{"formula": "KIn(SeO4)2", "sg": "R-3", "xc": "r2SCAN", "quadrupole coupling size (In) [MHz]": 38.9, "highest NQR line (In) [MHz]": 6.48, "field gradient Vzz (Se) [×10²¹ V/m²]": -6.87, "field gradient's asymmetry (Se)": 0.00}
{"formula": "CsK(ClO4)2", "sg": "R-3m", "xc": "r2SCAN", "quadrupole coupling size (K) [MHz]": 2.40, "highest NQR line (K) [MHz]": 1.20, "field gradient Vzz (Cl) [×10²¹ V/m²]": -0.077, "field gradient's asymmetry (Cl)": 0.00, "quadrupole coupling size (Cl) [MHz]": 0.152, "highest NQR line (Cl) [MHz]": 0.076}
{"formula": "Pt7InSb2", "sg": "I4/mmm", "xc": "r2SCAN", "quadrupole coupling size (Sb) [MHz]": 50.6, "highest NQR line (Sb) [MHz]": 15.2}
{"formula": "HfSe2S", "sg": "P21/m", "xc": "r2SCAN+rVV10", "quadrupole coupling size (S) [MHz]": 3.00, "highest NQR line (S) [MHz]": 1.71}
{"formula": "NaBa3SbO6", "sg": "R-3c", "xc": "r2SCAN", "quadrupole coupling size (Ba) [MHz]": 70.2, "highest NQR line (Ba) [MHz]": 37.8, "field gradient Vzz (Sb) [×10²¹ V/m²]": -0.57, "field gradient's asymmetry (Sb)": 0.00, "quadrupole coupling size (Sb) [MHz]": 7.42, "highest NQR line (Sb) [MHz]": 2.23}
{"formula": "LaRuSbO", "sg": "P4/nmm", "xc": "r2SCAN", "quadrupole coupling size (Ru) [MHz]": 43.8, "highest NQR line (Ru) [MHz]": 13.1, "field gradient Vzz (Sb) [×10²¹ V/m²]": -6.31, "field gradient's asymmetry (Sb)": 0.00, "quadrupole coupling size (Sb) [MHz]": 82.8, "highest NQR line (Sb) [MHz]": 24.9}
{"formula": "Ca2Ni3Zn2", "sg": "C2/m", "xc": "r2SCAN", "quadrupole coupling size (Zn) [MHz]": 14.6, "highest NQR line (Zn) [MHz]": 3.96}
{"formula": "SrMgPt2Ga", "sg": "I-4m2", "xc": "r2SCAN", "quadrupole coupling size (Mg) [MHz]": 1.80, "highest NQR line (Mg) [MHz]": 0.539, "field gradient Vzz (Ga) [×10²¹ V/m²]": 0.60, "field gradient's asymmetry (Ga)": 0.00, "quadrupole coupling size (Ga) [MHz]": 2.50, "highest NQR line (Ga) [MHz]": 1.25}